DFT results

Task: estimate the HSE06 result for Tl<sub>2</sub>TiO<sub>3</sub> [Cmcm, #63].
Answer: calculated minimum direct energy gap 3.29 eV